{"formula": "PbAl2SnO6", "sg": "Amm2", "xc": "vdW-DF-cx", "conventional cell volume (20 atoms) [Å³]": 226.9, "volume per atom [Å³]": 11.35}
{"formula": "LaGaH6", "sg": "R-3m", "xc": "MACE-MPA-0 (machine-learned potential)", "unit-cell volume (hexagonal axes, 24 atoms) [Å³]": 228.0}
{"formula": "InGaPAs", "sg": "P3m1", "xc": "DFT-PBE", "cell volume V (4 atoms) [Å³]": 100.4}
{"formula": "CdMn2O4", "sg": "Imma", "xc": "PET-OMat-S (machine-learned potential)", "unit cell volume (28 atoms) [Å³]": 352.0}